## Pt2Ga3 (P-3m1), (10-10) surface, ending in PtGa over PtGa and, on the other side, ending in Ga over PtGa
r2SCAN results
mean surface energy: 1.11 J/m²
mean tensile surface stress averaged over directions: 1.5 N/m

## Tl₂ReCl₅F (I4mm, No. 107)
r²SCAN+rVV10 results
field gradient Vzz (F): 10.7 ×10²¹ V/m²
field gradient's asymmetry (F): 0.00

## Cu2P7 (C2/m), Si on P's site, site 8j at 0.02 0.25 0.58
r²SCAN with HSE06 band edges results
transition level above valence band (0/-1): 0.04 eV
transition level below conduction band (0/-1): 1.24 eV

## BaFe(CO3)2 (P-1)
r²SCAN+U results
electron effective mass: 18.00 m_e

## GaSnO₂ (P2₁/c, No. 14)
r²SCAN+rVV10 results
magnetic moment: 0.00 μB/atom

## MnPt₇Sb₂ (I4/mmm, No. 139)
r2SCAN results
field gradient Vzz (Mn): -0.42 ×10²¹ V/m²
field gradient's asymmetry (Mn): 0.00
quadrupole coupling size (Mn): 3.37 MHz
highest NQR line (Mn): 1.01 MHz
field gradient Vzz (Sb): -4.22 ×10²¹ V/m²
field gradient's asymmetry (Sb): 0.00

## NaLi2LaSb2 (P-3m1)
sX-LDA results
calculated band gap: 0.31 eV

## LiMg₃(PO₄)(P₂O₇) (Pnma, No. 62)
r2SCAN results
energy above hull: 0.0 meV/atom
cohesive energy: 5.45 eV/atom
density: 2.92 g/cm³

## K2Fe(SO4)F3 (Pbcn)
r²SCAN+U results
elastic constant (C11): 52.9 GPa
elastic constant (C12): 27.0 GPa
elastic constant (C13): 14.6 GPa
elastic constant (C22): 53.6 GPa
elastic constant (C23): 14.1 GPa
elastic constant (C33): 78.3 GPa

## CaLa₂NiPt₈ (R3̄m, No. 166)
r2SCAN results
site moments (Ni): 0.57 μB

## KLiBaF₄ (Cmcm, No. 63)
r2SCAN results
hole mass (along c): 2.0 m_e
hole mass (along a): 3.9 m_e

## ScGe (Pnma)
r2SCAN results
resistivity times mean free path along worst axis: 53.6 ×10⁻¹⁶ Ω m²

## Fe₂CoSi (Pmmm, No. 47)
r2SCAN results
resistivity times mean free path along worst axis: 11.4 ×10⁻¹⁶ Ω m²
spin polarisation of current: 49 %

## In₄PAsSb₂ (Amm2, No. 38), under 1 GPa
TASK results
calculated smallest direct gap: 0.444 eV

## SrCa₂WO₆ (R3, No. 146)
r2SCAN results
elastic constant (C11): 203 GPa
elastic constant (C12): 99.6 GPa
elastic constant (C13): 69.9 GPa
elastic constant (C33): 141 GPa
elastic constant (C44): 47.2 GPa
elastic constant (C14): 3.1 GPa

## FeIrSe₃ (Cmc2₁, No. 36)
PBEsol+DMFT results
largest lasting moment of a d shell in the paramagnet: 0.170 μB
largest instantaneous moment of a d shell: 1.574 μB
mass enhancement of the quasiparticles: 1.164

## Sr3Ce3NpN8 (R-3m)
r2SCAN results
hole mass (along c): 32 m_e

## Mg₁₄CoMnO₁₆ (P4/mmm, No. 123), temperature: 600 K
r²SCAN+U results
lattice thermal conductivity: 13 W/(m K)
isotopically pure lattice thermal conductivity: 13 W/(m K)
lattice thermal conductivity in 100 nm grains: 7.7 W/(m K)
lattice thermal diffusivity: 3.1 mm²/s
isochoric heat capacity: 4.07 MJ/(m³ K)
heat capacity weighted anharmonic linewidth percent of frequency: 2.4

## LaMg₂GaSn (I4mm, No. 107)
r2SCAN results
volume: 24.7 Å³/atom

## Li₄AlRhO₆ (C2, No. 5)
r2SCAN results
magnetic moment: 0.17 μB/atom

## HfZrTa2Ge2 (I4mm), +0.5% uniaxial strain along [110]
HSE06 results
volume: 18.5 Å³/atom

## bismuthinite (bismuth sulfide) (Pnma, No. 62), bismuth-site magnesium, 4c site at fractional coordinates (0.34, 0.25, 0.97), growth optimized for forming this defect
r²SCAN+rVV10 with HSE06 band edges results
formation energy with Fermi level at valence band top (charge +1): 0.58 eV
formation energy with Fermi level at valence band top (charge -1): 1.86 eV

## Tm₂Au₂Sn (P4₂/mnm, No. 136)
r2SCAN results
interband ε2 (0.5 eV): 68
interband ε2 (0.75 eV): 53
interband ε2 (1 eV): 50
interband ε2 (1.25 eV): 34
interband ε2 (1.5 eV): 28
interband ε2 (2 eV): 23

## HfZr₂Rh₂CuAl₃ (Amm2, No. 38)
r2SCAN results
states at the Fermi level per eV per atom of its element (Hf 5d): 0.33
states at the Fermi level per eV per atom of its element (Zr 4d): 0.39
states at the Fermi level per eV per atom of its element (Rh 4d): 0.29
states at the Fermi level per eV per atom of its element (Cu 3d): 0.045
states at the Fermi level per eV per atom of its element (Al 3p): 0.14